Calculations on monoclinic IrZn4 (C2/c) with DFT (r2SCAN) yield a bulk modulus B of 138 GPa.

Calculations on monoclinic KTi6N8 (P21/m) with DFT (PBEsol) yield a bulk modulus B of 123 GPa.

With r²SCAN+U, we obtain for LiBaCuF6 (P312) a bulk modulus B of 56 GPa.

With DFT (r2SCAN), we obtain for tetragonal tristrontium aluminate (I4/mmm) a bulk modulus B of 134 GPa.

With SevenNet-l3i5 (machine-learned potential), we obtain for monoclinic LaLuY2O6 (Pm) a bulk modulus B of 128 GPa.

Calculations on NbPtAl (P63/mmc) with DFT (r2SCAN) yield a bulk modulus B of 198 GPa.

With PET-OMat-S+D3(BJ) (machine-learned potential), we obtain for La4Te3SeS2 (Pm) a bulk modulus B of 28 GPa.

Calculations on monoclinic zinc arsenate (P21/c) with DFT (r2SCAN) yield a bulk modulus B of 103 GPa.

Calculations on tetragonal LaPd2Au (P4/mmm) with hybrid DFT (HSE06) yield a bulk modulus B of 107 GPa.

Calculations on monoclinic Ir4Sb3AsTe4 (Cm) with DFT (PBEsol) yield a bulk modulus B of 134 GPa.

With DFT (PBEsol), we obtain for trigonal KYNiCl6 (P312) a bulk modulus B of 19 GPa.

Calculations on monoclinic MgGa2F6 (C2/c) with DFT (r2SCAN) yield a bulk modulus B of 31 GPa.

Calculations on tetragonal MgPt7Sb2 (I4/mmm) with DFT (r2SCAN) yield a bulk modulus B of 182 GPa.

Calculations on tetragonal FeCo2Ga3 (P4/mmm) with DFT (r2SCAN) yield a bulk modulus B of 155 GPa.

Calculations on orthorhombic AgAlIn2 (Amm2) with DFT (PBEsol) yield a bulk modulus B of 59 GPa.

Calculations on tetragonal In2SbTe (P4/mmm) with hybrid DFT (HSE06) yield a bulk modulus B of 52 GPa.